Computed values

We ran HSE06 on the (100) surface of V2O3 (vanadium sesquioxide) (C2/m, #12) (9.9 Å slab) (remark: doubtful: it includes the strain energy of another functional's geometry) and found that its specific surface energy is 1.15 J m-2. When the (210) surface of TaIrK2O6 (Fm-3m, #225) is calculated with r2SCAN, the specific surface energy is 1.18 J m-2. We ran r2SCAN+rVV10 on the (10-11) surface of Zn2MgAs2 (P-3m1, #164) and found that its specific surface energy is 0.62 J m-2. When the (100) surface of GaNiTm (Pnma, #62) (Tm-terminated, with Ga beneath) is calculated with r2SCAN, the specific surface energy is 1.60 J m-2. We ran r2SCAN on the (0001) surface of K2GeSiB6 (R3m, #160) (remark: may be polar) and found that its specific surface energy is 0.86 J m-2. We ran r2SCAN on the (10-1) surface of Ni4GeAs (P2_1/m, #11) (spin polarization neglected) and found that its specific surface energy is 1.14 J m-2. We ran r2SCAN+SOC on the (110) surface of CuAu2Ta (P4mm, #99) (8.1 Å slab) (remark: doubtful: it includes the strain energy of another functional's geometry) and found that its specific surface energy is 1.73 J m-2. When the (11-20) surface of ordered Ba0.5Ca0.5As (P-6m2, #187) (14.2 Å slab) is calculated with PBEsol, the specific surface energy is 0.79 J m-2. When the (311) surface of AgMgLi2 (Fm-3m, #225) is calculated with r2SCAN, the specific surface energy is 0.69 J m-2. When the (114) surface of AlZn2Ni5 (I4/mmm, #139) (AlZn2Ni5-terminated, with AlZn2Ni5 beneath) is calculated with r2SCAN, the specific surface energy is 1.85 J m-2. When the (010) surface of Sr7Ru4O19 (C2/m) (ending in half a plane of O over Sr7Ru4O7, 12 O and Sr7Ru4O7) is calculated with r2SCAN, the specific surface energy is 0.80 J m-2. When the (100) surface of Al8In (I4/mmm, #139) (13.2 Å slab) is calculated with LDA (remark: doubtful: it includes the strain energy of another functional's geometry), the specific surface energy is 0.96 J m-2. When the (100) surface of sulvanite Cu3NbTe4 (P-43m) is calculated with r2SCAN+rVV10, the specific surface energy is 0.56 J m-2. We ran r2SCAN+rVV10 on the (120) surface of ZrCl4 (zirconium tetrachloride) (P2/c, #13) and found that its specific surface energy is 0.12 J m-2. When the (10-10) surface of Al2GaScO6 (P-3m1, #164) (8.2 Å slab) is calculated with vdW-DF2 (remark: doubtful: it includes the strain energy of another functional's geometry), the specific surface energy is 1.24 J m-2. When the (101) surface of Rh2KP2 (I4/mmm, #139) (3.7 Å slab) is calculated with r2SCAN+SOC, the specific surface energy is 1.07 J m-2. We ran AM05 on the (010) surface of MgLa2Co2 (Immm) (8.6 Å film) (remark: doubtful: it includes the strain energy of another functional's geometry) and found that its specific surface energy is 1.17 J m-2. We ran r2SCAN on the (100) surface of PdBe2Se2S (P-4m2, #115) and found that its specific surface energy is 0.69 J m-2. When the (100) surface of HfTe4 (P4/mcc) (ending in Te over Te and Hf) is calculated with r2SCAN+rVV10, the specific surface energy is 0.42 J m-2. When the (100) surface of fcc copper is calculated with PBEsol, the specific surface energy is 1.84 J m-2. In experiments on it, the surface energy is 1.7 J/m² (single crystal, (100) face, 300 K). When the (010) surface of TlGe2Te3 (Imm2, #44) is calculated with r2SCAN, the specific surface energy is 0.13 J m-2. We ran r2SCAN on the (123) surface of Au11Sr3 (Immm, #71) and found that its specific surface energy is 0.68 J m-2. When the (0001) surface of Ti2TlC (P63/mmc) (ending in half a plane of Tl over Ti) is calculated with r2SCAN, the specific surface energy is 1.75 J m-2. We ran r2SCAN+rVV10 on the (100) surface of cubic perovskite PaRbO3 (remark: may be polar) and found that its specific surface energy is 1.53 J m-2.